Sr₃Ti₂TcO₉ (C2/c) | r²SCAN+U | spin-spiral energy gain over the lowest collinear state 6.7 meV per magnetic atom | spin-spiral rotation angle per unit length 207 ° per nm | spin-spiral wavelength λ 17 Å
Cu₂NiCl₆ (C2/m) | r²SCAN+U | spin-spiral energy gain over the lowest collinear state 1.3 meV per magnetic atom | spin-spiral rotation angle per unit length 193 ° per nm | spin-spiral wavelength λ 19 Å | deviation from collinearity of the nearest mutually rotated spins in the spin spiral 72 deg
CrNb₃Se₈ (P3̄m1) | r²SCAN+rVV10 | spin-spiral energy gain over the lowest collinear state 0.0 meV per magnetic atom | spin-spiral rotation angle per unit length 0 ° per nm | deviation from collinearity of the nearest mutually rotated spins in the spin spiral 0.00 deg | fraction of the spin-twist energy cost canceled by competing exchange interactions 100 %
Cu2In2O5 (Pna21) | r²SCAN+U | spin-spiral energy gain over the lowest collinear state 0.0 meV per magnetic atom | deviation from collinearity of the nearest mutually rotated spins in the spin spiral 0.00 deg | spin-spiral rotation angle per unit length 0 ° per nm